According to r2SCAN meta-GGA, the (100) surface of Ca2MgIr4Ge3 (space group P-4m2) (ending in CaMgIr2Ge over CaIr2Ge2 and, on the other side, ending in CaIr2Ge2 over CaMgIr2Ge) has an average surface formation energy of 1.43 J/m² and an average of the principal surface stresses (mean of both faces, tension positive) of 1.5 N/m.